formula	symmetry	functional	real part of the relative permittivity at 633 nm	absorptive part ε2 of the complex permittivity for 633 nm light
Cu7GaSi2	I4/mmm, No. 139	r2SCAN meta-GGA	-17	4.8
MnFe2	Cmcm, No. 63	r2SCAN meta-GGA	-1.3	18